Computed values

[DFT (r2SCAN)] hexagonal europium rhenium hydride EuReH9 in #194: Nv at 300 K = 7.4e+20 per cm³, splitting between the top valence band and the next same-spin band = 0.00 eV